DFT results

a photodiode's simulation (drift-diffusion, with HSE06's gap and AMSET on r²SCAN's bands) predicts that ruarsite (RuAsS) (P21/c) (wavelength: 355, thickness: 2000, diameter: 50, bias: 3, gap: HSE06, bands: semilocal) has a PD bandwidth of 2.32 GHz, a photodiode quantum efficiency (QE) at 355 nm of 100 %, a bandwidth × quantum efficiency of 2.32 GHz and a saturation photocurrent density of 218.6 A/cm².

r²SCAN gives titanium palladium carbide (Ti2PdC) (R-3m, No. 166) an average partial charge on titanium by Bader partitioning of 1.54 e, an average partial charge on palladium by Bader partitioning of -1.08 e and an average partial charge on carbon by Bader partitioning of -2.00 e.

r²SCAN on a learned potential's paths gives diffusion of interstitial Ag in delafossite silver indium oxide (ion charge: 1, path: the easiest) a migration energy barrier of 0.02 eV.

r²SCAN predicts that ordered SrCu2Ge0.5Si1.5 (P-4m2, No. 115) has a shear modulus of 49.1 GPa, an elastic modulus (E) of 124 GPa, a Poisson's ratio of 0.26, a ρ of 5.55 g/cm^3, a hydrostatic bulk modulus of 86.6 GPa and a universal anisotropy factor AU of 0.16.